With HSE06, we obtain for tetragonal lanthanum vanadate (I41/amd) (biaxially strained by +1.5% in the (001) plane) a strain along the (001) plane normal of -0.720 %.
With r2SCAN, we obtain for Tl2CuAgS4 (I-42m) (biaxially strained by +1.2% in the (001) plane) a strain along the (001) plane normal of -1.859 %.
Calculations on ZnNi6W (P4/mmm) (biaxially strained by +1% in the (001) plane) with r2SCAN yield a strain along the (001) plane normal of -1.170 %.